Computed values

LaAuIn3 (I4mm)
functional: r2SCAN meta-GGA
second-order elastic constant C11: 102 GPa
second-order elastic constant C12: 49.2 GPa
second-order elastic constant C13: 59.9 GPa
second-order elastic constant C33: 106 GPa
second-order elastic constant C44: 33.2 GPa
second-order elastic constant C66: 35.0 GPa